Simulation summary

Formula & Symmetry & Functional & Result \\
\hline
Fe₂₁Ti₉O₄₀ & P1, #1 & r²SCAN+U & cell volume 781.2 Å³; number of formula units Z 1 \\
CoPtFe & P3m1, #156 & PBEsol & volume of the conventional unit cell (3 atoms) 37.74 Å³ \\
CdHg₃Te₄ & Cm, #8 & MACE-MPA-0 (machine-learned potential) & unit-cell volume (16 atoms) 591.6 Å³ \\
AlPO₂S₂ & P1, #1 & PBEsol & cell volume V 113.8 Å³; number of formula units Z 1 \\